Simulation summary

Q: What does PET-OMAD-S (machine-learned potential) give for Pd2AlPb3 intermetallic (Fmm2)?
A: The bulk modulus B0 is 76 GPa.

Q: What does DFT-r2SCAN give for the (110) surface plane of Y2Au6Cd intermetallic (I4/mmm)?
A: The surface formation energy is 0.82 J/m^2.

Task: estimate the DFT-r2SCAN result for In2O3 (indium oxide) (Pbca).
Answer: average QTAIM charge of In 1.95 e and average QTAIM charge of O -1.30 e

Task: estimate the DFT-r2SCAN result for Sn3SeTe2 (P-3m1) (on the lattice of Pb3SeTe2) (remark: without LO-TO splitting).
Answer: top zone-centre optical mode 127 cm-1

Q: What does r2SCAN+U shifted to the HSE06 gap give for Ce(SO4)(OH) (P21/c)?
A: The long-wavelength limit of the optical refractive index n∞ is 1.68, the high-frequency dielectric constant is 2.84, the index of refraction at 589 nm is 1.70, the long-wavelength Δn is 0.014, the birefringence (λ = 589 nm) is 0.015 and the Abbe number Vd is 79.

Q: What does r2SCAN + spin-orbit coupling give for the gold gallium telluride AuGa5Te8 (C2) (remark: The undoped crystal's own electrons and holes change the coefficient by 10 μV/K or more up to 10¹⁸ per cm³ at 300 K, up to 10¹⁹ at 600 K and up to 10²⁰ at 900 K, and the second set's often at heavier doping and lower temperature too. Those values, of which some even have their sign reversed, hang on the gap, and on giving electrons and holes the same relaxation time. r2SCAN usually makes a gap too narrow. HSE06 gives these bands a gap of 0.44 eV)?
A: The undoped electrical conductivity over relaxation time along the best-conducting direction at 300 K is 0.10 ×10¹⁸ per Ω m s, the undoped electrical conductivity over relaxation time along the best-conducting direction at 600 K is 0.92 ×10¹⁸ per Ω m s, the undoped electrical conductivity over relaxation time along the best-conducting direction at 900 K is 2.7 ×10¹⁸ per Ω m s, the undoped electrical conductivity over relaxation time along the second principal axis at 300 K is 0.083 ×10¹⁸ per Ω m s, the undoped electrical conductivity over relaxation time along the second principal axis at 600 K is 0.80 ×10¹⁸ per Ω m s and the undoped electrical conductivity over relaxation time along the second principal axis at 900 K is 2.4 ×10¹⁸ per Ω m s.

Q: What does r2SCAN shifted to the HSE06 gap give for BaScHS2 (P4/mmm)?
A: The ordinary refractive index at 589 nm is 2.75 and the index of refraction for c-polarized light (589 nm) is 2.30.

Task: estimate the r2SCAN+U+rVV10 result for the sodium manganese chloride Na3Mn2Cl8 (C2/m).
Answer: N(EF) 0.53 per eV per atom